Calculated properties

[r2SCAN meta-GGA] As6 Be1 Si3 Zn2 [C2, no. 5]: unit-cell volume (48 atoms) = 987.8 Å³
[r2SCAN+rVV10] P1 Se1 Sn1 Y1 [R3m, no. 160]: unit-cell volume (hexagonal axes, Z = 3) = 303.8 Å³